Simulation summary

CuAgSbO3 (space group Pc) was studied in HSE, where its volume of the unit cell equals 327.9 Å³ and its number of atoms in the cell equals 24.
Within HSE, BaRuRhP$_{2}$ (space group I-4m2) is found to have a volume of the unit cell (Z = 2) of 196.5 Å³ and a volume per atom of 19.65 Å³.
K$_{2}$Zr(PO$_{4}$)$_{2}$ (space group P-3) was studied in r²SCAN, where its volume of the unit cell (13 atoms) equals 209.7 Å³.
Within r²SCAN, SrTi$_{2}$HfO$_{6}$ (space group R32) (remark: doubtful) is found to have a volume of the unit cell (hexagonal axes) of 350.0 Å³ and a number of formula units Z of 3.
Li$_{2}$TaNbS$_{6}$ (space group R-3) was studied in GGA-PBE, where its volume of the unit cell (hexagonal axes) equals 575.9 Å³ and its number of formula units Z equals 3.
HfPdCuIn (space group Imm2) was studied in r2SCAN+SOC, where its volume of the unit cell (Z = 2) equals 134.5 Å³.
Within HSE, KMg$_{4}$Sb$_{3}$ (space group P4/mmm) is found to have a volume of the unit cell of 245.6 Å³ and a number of atoms in the cell of 8.
Within r2SCAN+rVV10, AgMo$_{3}$Te$_{3}$ (space group P6$_{3}$/m) is found to have a volume of the unit cell of 356.0 Å³ and a number of formula units Z of 2.
Hf2InP (space group P63/mmc) was studied in r²SCAN, where its volume of the unit cell (8 atoms) equals 163.8 Å³ and its volume per atom equals 20.48 Å³.
Within MACE-MPA-0 (machine-learned potential), SnSe (space group P6$_{3}$/mmc) is found to have a volume of the unit cell (Z = 2) of 111.9 Å³ and a volume per atom of 27.98 Å³.
Within GGA-PBE, In (space group Fm-3m) is found to have a volume of the unit cell of 109.9 Å³, a number of atoms in the cell of 4 and a volume per atom of 27.49 Å³.
Within GGA-PBEsol, MoW$_{4}$Al (space group C2/m) is found to have a volume of the unit cell of 185.5 Å³, a number of formula units Z of 2 and a volume per atom of 15.46 Å³.
Within MACE-MPA-0 (machine-learned potential), SnCN2 (space group R-3m) is found to have a volume of the unit cell (hexagonal axes) of 201.0 Å³ and a number of formula units Z of 3.
GaAl3O6 (space group Cm) was studied in GGA-PBEsol, where its volume of the unit cell equals 189.0 Å³ and its number of atoms in the cell equals 20.
Fe$_{6}$GaAl (space group P4/mmm) was studied in HSE12s, where its volume of the unit cell equals 107.1 Å³, its number of formula units Z equals 1 and its volume per atom equals 13.39 Å³.
Within r²SCAN, Pd$_{2}$S (space group P6$_{3}$/mmc) is found to have a volume of the unit cell of 95.49 Å³ and a number of formula units Z of 2.
Within BEEF-vdW, Ru$_{2}$VSi (space group Fm-3m) is found to have a volume of the unit cell (Z = 4) of 209.8 Å³ and a volume per atom of 13.11 Å³.
Within GGA-PBEsol, IrNi$_{2}$InC (space group P4/mmm) is found to have a volume of the unit cell (Z = 1) of 61.06 Å³ and a volume per atom of 12.21 Å³.
Hf$_{5}$In (space group P4/mmm) was studied in PET-OMat-S (machine-learned potential), where its volume of the unit cell (Z = 1) equals 134.6 Å³ and its volume per atom equals 22.43 Å³.
NaLi$_{4}$TaO$_{5}$ (space group C2/m) was studied in r²SCAN, where its volume of the unit cell (Z = 2) equals 227.9 Å³ and its volume per atom equals 10.36 Å³.
CrMnCoGe (space group F-43m) was studied in r²SCAN, where its volume of the unit cell equals 195.8 Å³ and its number of atoms in the cell equals 16.
Within DFT-LDA, L12 TiAl$_{3}$ (space group Pm-3m) is found to have a volume of the unit cell of 59.77 Å³, a number of atoms in the cell of 4 and a volume per atom of 14.94 Å³.
Within r2SCAN+rVV10, GeI$_{3}$Br$_{4}$ (space group Amm2) is found to have a volume of the unit cell (Z = 2) of 624.5 Å³.
Within r²SCAN, AgTaF$_{9}$ (space group P1) is found to have a volume of the unit cell of 158.6 Å³ and a number of atoms in the cell of 11.
Sr$_{2}$Ag$_{3}$AlSn$_{4}$ (space group P-4m2) was studied in GGA-PBEsol, where its volume of the unit cell equals 245.7 Å³, its number of atoms in the cell equals 10 and its volume per atom equals 24.57 Å³.
Within r²SCAN, Fe$_{2}$CoRh (space group Fm-3m) is found to have a volume of the unit cell (16 atoms) of 200.2 Å³ and a volume per atom of 12.51 Å³.
Within r2SCAN+rVV10, AgInTe$_{2}$ (space group P-4m2) is found to have a volume of the unit cell (Z = 1) of 133.6 Å³.
AgSi$_{2}$As$_{3}$ (space group Cc) was studied in r²SCAN, where its volume of the unit cell (Z = 4) equals 533.8 Å³ and its volume per atom equals 22.24 Å³.
Within r²SCAN, BaAu3GaS4 (space group P-1) is found to have a volume of the unit cell of 468.0 Å³ and a number of atoms in the cell of 18.
V$_{3}$O$_{4}$F$_{2}$ (space group Pc) was studied in r2SCAN+U, where its volume of the unit cell (Z = 2) equals 191.2 Å³.
SrAgP (space group P6$_{3}$/mmc) was studied in GGA-PBE, where its volume of the unit cell equals 142.3 Å³ and its number of formula units Z equals 2.
HfZr$_{2}$TiO$_{8}$ (space group Imm2) was studied in r²SCAN, where its volume of the unit cell equals 291.5 Å³ and its number of atoms in the cell equals 24.